Computed values

When rhombohedral Ca3Zn3Bi2SbH3 (space group No. 146) is calculated with r²SCAN, the volume of the conventional unit cell (hexagonal axes, Z = 3) is 732.5 Å³.
We ran r²SCAN+D3(BJ) on monoclinic HfTiSSe3 (space group No. 12) and found that its unit-cell volume is 548.6 Å³ and its number of formula units Z is 4.
When trigonal YAuOTe (space group No. 156) is calculated with PBEsol, the cell volume is 89.43 Å³, the number of atoms in the cell is 4 and the volume per atom is 22.36 Å³.
When monoclinic Ac2NiFeO6 (space group No. 12) is calculated with r²SCAN+U, the unit cell volume is 246.0 Å³ and the number of formula units Z is 2.
When Ga2B2N3Sb (space group R3m) is calculated with HSEsol, the conventional cell volume (hexagonal axes) is 273.7 Å³ and the number of atoms in the cell is 24.
When LiPt7 (space group Fm-3m) is calculated with PET-OMAD-S (machine-learned potential), the volume of the unit cell (Z = 4) is 465.3 Å³.
We ran r²SCAN on tetragonal Rh5Pt3 (space group No. 123) and found that its unit-cell volume (Z = 1) is 114.4 Å³.
When MnScTiS4 (space group Imma) is calculated with r²SCAN, the cell volume V is 569.2 Å³, the number of formula units Z is 4 and the volume per atom is 20.33 Å³.
We ran r²SCAN on tetragonal Zr6Ta3Mo2C9 (space group No. 139) and found that its unit cell volume (40 atoms) is 519.2 Å³ and its volume per atom is 12.98 Å³.
When Zr2Te (space group P63/mmc) is calculated with BLYP, the conventional cell volume is 155.9 Å³ and the number of atoms in the cell is 6.
When trigonal Sr4Li4AlSn3 (space group No. 156) is calculated with PBEsol, the volume of the unit cell (Z = 1) is 328.9 Å³.
When monoclinic AuCuSi4Sn4 (space group No. 5) is calculated with PBE, the volume of the conventional unit cell is 428.5 Å³, the number of atoms in the cell is 20 and the volume per atom is 21.43 Å³.
When orthorhombic IrSi2 (space group No. 58) is calculated with r²SCAN, the volume of the conventional unit cell (6 atoms) is 93.40 Å³ and the volume per atom is 15.57 Å³.
When TiRhCoSn (space group R3m) is calculated with PBEsol, the volume of the conventional unit cell (hexagonal axes) is 175.3 Å³, the number of formula units Z is 3 and the volume per atom is 14.61 Å³.
When hexagonal In (space group No. 191) is calculated with PET-OMAD-S (machine-learned potential), the volume of the conventional unit cell (1 atom) is 26.18 Å³.
When hexagonal AgSe (space group No. 186) is calculated with r²SCAN, the unit-cell volume (Z = 4) is 205.2 Å³.
When rhombohedral Pd2NiSn4 (space group No. 166) is calculated with r²SCAN, the unit cell volume (hexagonal axes) is 424.7 Å³, the number of formula units Z is 3 and the volume per atom is 20.22 Å³.
When orthorhombic ZrGeO4 (space group No. 65) is calculated with PBEsol, the cell volume V is 133.6 Å³, the number of atoms in the cell is 12 and the volume per atom is 11.13 Å³.
We ran HSE06 on tetragonal Fr2K2OCl2 (space group No. 139) and found that its unit-cell volume (Z = 2) is 492.7 Å³.
We ran r²SCAN on rhombohedral TaSi3C4 (space group No. 160) and found that its volume of the unit cell (hexagonal axes) is 271.6 Å³ and its number of atoms in the cell is 24.
When trigonal Hg6SeTe5 (space group No. 156) is calculated with MACE-MPA-0 (machine-learned potential), the volume of the conventional unit cell (12 atoms) is 432.7 Å³.
When hexagonal LuAlO3 (space group No. 194) is calculated with PET-OMAD-S (machine-learned potential) (remark: doubtful: it relaxed to a cell whose proportions differ from the given one's by over 8%), the unit cell volume is 112.8 Å³, the number of atoms in the cell is 10 and the volume per atom is 11.28 Å³.
We ran SevenNet-0 (machine-learned potential) on CsRbTeSe4 (space group Cm) (remark: doubtful: it relaxed to a cell whose proportions differ from the given one's by over 8%) and found that its cell volume V (Z = 2) is 520.6 Å³.
We ran HSE06 on monoclinic Ag2ScAlSi4O12 (space group No. 5) and found that its unit cell volume (40 atoms) is 444.8 Å³.